Al₂CoCuRu₂Ti₂ (P4̄m2), P4̄m2 ordered phase, 67% dissimilar pairs
functional: HSE06
remark: doubtful: it includes the strain energy of another functional's geometry
ΔE relative to the P4̄m2 ordered structure (100% unlike pairs): -23.74 meV atom⁻¹